DFT results

compound; space group; theory; result
SrZnO2 (strontium zincate); Pnma, #62; r2SCAN+rVV10; unit cell volume (16 atoms) 217.4 Å³
La5Bi4As; Immm, #71; DFT-r2SCAN; "unit cell volume 707.7 Å³; number of formula units Z 2; volume per atom 35.38 Å³"
CdScS2; R-3m; DFT-r2SCAN; "unit cell volume (hexagonal axes, Z = 3) 242.0 Å³; volume per atom 20.17 Å³"
Y2C3Sb; Pc, #7; r2SCAN+rVV10; "unit cell volume 866.4 Å³; number of atoms in the cell 48"
CuS2Cl; C2221; DFT (LDA); "unit cell volume 320.7 Å³; number of atoms in the cell 16"
B4AlP3Sb2; Imm2; DFT-r2SCAN; "unit cell volume 314.2 Å³; number of formula units Z 2"
Y2NiRhAs2; Pmmn, #59; DFT-r2SCAN; "unit cell volume 227.6 Å³; number of formula units Z 2"
Ba3In2As4; C2/m, #12; DFT-PBEsol; "unit cell volume 545.8 Å³; number of formula units Z 2"